First-principles data

Q: What does r²SCAN+SOC give for hole transport in HgNa2Pb [F-43m] (remark: The undoped crystal's own electrons and holes change the coefficient by 10 μV/K or more up to 10²⁰ per cm³ at 300 K, up to 10²¹ at 600 K and up to 10²¹ at 900 K, and the second set's often at heavier doping and lower temperature too. Those values, of which some even have their sign reversed, hang on the overlap, and on giving electrons and holes the same relaxation time. r2SCAN can close a real gap. HSE06 gives these bands no gap)?
A: The Seebeck coefficient at 600 K (doping 1e+18 per cm³) is -32 μV/K, the Seebeck coefficient at 600 K (doping 1e+19 per cm³) is -32 μV/K, the Seebeck coefficient at 600 K (doping 1e+20 per cm³) is -30 μV/K and the Seebeck coefficient at 600 K (doping 1e+21 per cm³) is 19 μV/K.

Task: estimate the WC result for Na2PtS2 [Immm] (uniaxial [010] strain of +1.6%).
Answer: hole mass (harmonic mean over directions) 1.125 m_e

Task: estimate the r²SCAN result for CsK2ScF6 [P21/c].
Answer: electrons per atom (filled shells, F 2p) 5.7 and band centre from the valence band top (filled shells, F 2p) -0.82 eV

Task: estimate the r²SCAN+rVV10 result for Ag3MgSn [R-3m].
Answer: density 8.34 g/cm³, cohesive energy 3.01 eV/atom and states at Fermi level 0.21 per eV per atom

Task: estimate the PET-MAD-S 1.6 (machine-learned potential) result for GeLa4P [P4/mmm].
Answer: shear modulus (Hill average) 5.48 GPa, Young's modulus (Hill average) 15.93 GPa, elastic constant C11 62.28 GPa, elastic constant C12 56.98 GPa, elastic constant C13 49.06 GPa and elastic constant C33 63.19 GPa

Task: estimate the r²SCAN+U result for F5Fe2O2 [Imma].
Answer: energy above hull 147 meV/atom and density 3.41 g/cm³

Task: estimate the r²SCAN+rVV10 result for Li2Se4SnZn [Pc].
Answer: magnetic moment 0.00 μB per atom

Task: estimate the r²SCAN+rVV10 result for the (001) surface plane of C10H8Br4CdN2 [P21/c] (H-terminated, with H beneath).
Answer: surface energy 0.15 J/m²

Task: estimate the SevenNet-0 (machine-learned potential) result for MoSiV2 [Ama2].
Answer: lowest optical phonon at the zone centre (negative if imaginary) 116.5 cm⁻¹

Q: What does r²SCAN give for Ni2PSi [P21/m]?
A: The density is 6.03 g/cm³, the energy above competing phases is 51 meV/atom, the cohesive energy is 4.76 eV/atom and the states at Fermi level is 0.42 per eV per atom.

Task: estimate the r²SCAN result for Ca2LaRh [Pnma].
Answer: volume 31.3 Å³ per atom

Task: estimate the r²SCAN result for Ta2Fe3Sn [P63/mmc].
Answer: electrons per atom (filled shells, Sn 5p) 3.2 and band centre from the Fermi level (filled shells, Sn 5p) -4.14 eV

Task: estimate the r²SCAN result for FeRh3Al4 [P4/mmm].
Answer: volume 12.9 Å³ per atom

Q: What does HSE give for a defect pair of strontium incorporated on the zirconium sublattice and interstitial hydrogen (Sr_Zr–H_i) in m-zirconia (remark: the host may rearrange around Sr_Zr–H_i(+2); a lower state of Sr_Zr–H_i(+2) may be missing; the host may rearrange around Sr_Zr(+2))?
A: The binding energy (positive if they attract) (Fermi level at the host's own trapped hole's level) is 0.24 eV.

Q: What does r²SCAN give for LaAg2 [Cmcm]?
A: The plasma frequency is 4.24 eV, the rms Fermi velocity is 5.34 ×10⁵ m/s, the resistivity times mean free path is 15.6 ×10⁻¹⁶ Ω m², the lowest plasma frequency is 3.72 eV, the highest plasma frequency is 4.76 eV and the resistivity times mean free path along best axis is 13.3 ×10⁻¹⁶ Ω m².

Task: estimate the r²SCAN result for lithium praseodymium tungstate (LiPrW2O8) [P-1].
Answer: nearest neighbours (W–O) 1.75 Å, nearest neighbours (Li–O) 1.93 Å and nearest neighbours (Pr–O) 2.44 Å